Computed values

quadruple perovskite CaCu3Mn4O12 in Im-3, No. 204 by r²SCAN+U -> cell volume (40 atoms) 373.2 Å³